Calculated properties

When VMoWSe6 in Cm, #8 is calculated with PBEsol+DMFT, the γ_el is 21.150 mJ/(mol K²).